CoIr2Zr in P4/mmm / HISS+SOC / unit cell volume (4 atoms): 58.26 Å³ / volume per atom: 14.57 Å³
CaHfO6Pb2 in F-43m / r2SCAN / unit cell volume (Z = 4): 572.8 Å³